Simulation summary

1. Au1 Cs1 K1 P1 (#11): r2SCAN+rVV10 mean Bader atomic volume of cesium 35.9 Å^3, mean Bader atomic volume of potassium 22.4 Å^3, mean Bader atomic volume of gold 29.6 Å^3, mean Bader atomic volume of phosphorus 34.9 Å^3